At the DFT-r2SCAN level, trigonal Al$_2$CaLaSi$_2$ (P$\bar{3}$m1, no. 164) shows an ε$_2$ at 3 eV excluding the intraband (Drude) term of 15 and an ε$_2$ at 5 eV excluding the intraband (Drude) term of 8.5.
According to DFT-r2SCAN, tetragonal Ta$_5$TiW$_2$ (I4/mmm, no. 139) has a G of 54.7 GPa, a Young's modulus of 151 GPa, a Poisson's ratio ν of 0.38, a mass density of 15.8 g/cm³, a bulk modulus B of 208 GPa and a universal elastic anisotropy index of 0.05.
According to vdW-DF3-opt2, PbSnS2 (Pm) has an energy barrier for interlayer sliding of 4.25 meV/Å^2.
According to r2SCAN+rVV10, monoclinic AgTe$_5$Y$_6$ (C2/m, no. 12) has an ε$_2$ at 0.5 eV excluding the intraband (Drude) term of 38, an ε$_2$ at 0.75 eV excluding the intraband (Drude) term of 33, an ε$_2$ at 1 eV excluding the intraband (Drude) term of 27, an ε$_2$ at 1.25 eV excluding the intraband (Drude) term of 17, an ε$_2$ at 1.5 eV excluding the intraband (Drude) term of 12 and an ε$_2$ at 2 eV excluding the intraband (Drude) term of 6.7.
According to r2SCAN+U, orthorhombic InMn$_2$O$_5$ (Pbam, no. 55) has a ratio of bulk modulus to shear modulus of 2.58, a longitudinal wave speed c$_L$ of 6.41 km s⁻¹, a sound velocity v$_T$ (shear mode) of 3.24 km s⁻¹, an average sound velocity of 3.63 km s⁻¹, a Debye characteristic temperature of 490 K and a minimal lattice thermal conductivity (k$_{min}$) of 1.5 W m⁻¹ K⁻¹.
At the DFT-r2SCAN level, PtSi on Si(111), with segregated La shows a γ$_{int}$ of 0.23 J/m2.
According to DFT-HSE06, Ag2HgSiSe3S (Pmn21) has an average volume per atom of 25 Å³ per atom.
According to DFT-r2SCAN, monoclinic C$_2$Nb$_2$Sc (C2/c, no. 15) has an elastic constant C$_{46}$ of 30.9 GPa.